Within LDA, Sb₂Se₂Te in #160 (ε = -3% along [0001], all other strain components zero) (remark: without LO-TO splitting) is found to have a maximum zone-center phonon frequency (no LO-TO splitting) of 191 cm^-1.
Within r2SCAN, Ti3PdZn2 in Pmmm is found to have a bare plasma frequency ω_pl of 3.90 eV, a root mean square (RMS) electron velocity on the Fermi surface of 3.74 ×10⁵ m/s, a λ × ρ_0 of 12.9 ×10⁻¹⁶ Ω m², a ħω_p,min of 3.73 eV, a ħω_p (max) of 4.10 eV and a figure of merit ρλ along the optimal transport axis of 11.8 ×10⁻¹⁶ Ω m².